1. monoclinic Tl2Rb3O4 (C2/c): DFT (r2SCAN) energy above hull (E_hull) 77 meV per atom, cohesive energy 3.04 eV atom⁻¹, density of states at the Fermi level 0.19 per eV per atom, bare Sommerfeld coefficient 4.05 mJ/(mol K²), D_calc 5.86 g/cm^3, formation energy per atom including spin-orbit coupling -1.055 eV atom⁻¹
2. rhombohedral Sn7Cr8La21C12 (R3m): DFT (r2SCAN) energy above hull (E_hull) 0.0 meV per atom, cohesive energy 5.20 eV atom⁻¹, density of states at the Fermi level 0.18 per eV per atom, bare Sommerfeld coefficient 20.6 mJ/(mol K²), D_calc 6.17 g/cm^3, formation energy per atom including spin-orbit coupling -0.523 eV atom⁻¹
3. tetragonal Sr4Ba5 (I4/mmm): DFT (r2SCAN) energy above hull (E_hull) 2 meV per atom, cohesive energy 1.94 eV atom⁻¹, density of states at the Fermi level 0.75 per eV per atom, bare Sommerfeld coefficient 16.02 mJ/(mol K²), D_calc 3.07 g/cm^3
4. Ba2Sr5Ca2 (C2/m): DFT (r2SCAN) energy above hull (E_hull) 61 meV per atom, cohesive energy 1.86 eV atom⁻¹, density of states at the Fermi level 0.96 per eV per atom, bare Sommerfeld coefficient 20.43 mJ/(mol K²), D_calc 2.59 g/cm^3
5. orthorhombic In5AgY6 (Cmmm): DFT (r2SCAN) energy above hull (E_hull) 13 meV per atom, cohesive energy 3.87 eV atom⁻¹, density of states at the Fermi level 0.58 per eV per atom, bare Sommerfeld coefficient 16.3 mJ/(mol K²), D_calc 6.43 g/cm^3
6. CsAgIrCl6 (P312): r2SCAN+rVV10 energy above hull (E_hull) 78 meV per atom, cohesive energy 3.21 eV atom⁻¹, density of states at the Fermi level 0.99 per eV per atom, bare Sommerfeld coefficient 20.97 mJ/(mol K²), D_calc 3.81 g/cm^3, formation energy per atom including spin-orbit coupling -1.064 eV atom⁻¹
7. triclinic Au2Ag13 (P-1): DFT (r2SCAN) energy above hull (E_hull) 5 meV per atom, cohesive energy 2.97 eV atom⁻¹, density of states at the Fermi level 0.25 per eV per atom, bare Sommerfeld coefficient 9.0 mJ/(mol K²), D_calc 11.49 g/cm^3, formation energy per atom including spin-orbit coupling -0.029 eV atom⁻¹
8. tetragonal ScLa4 (I4/mmm): DFT (r2SCAN) energy above hull (E_hull) 23 meV per atom, cohesive energy 3.93 eV atom⁻¹, density of states at the Fermi level 1.14 per eV per atom, bare Sommerfeld coefficient 13.40 mJ/(mol K²), D_calc 5.62 g/cm^3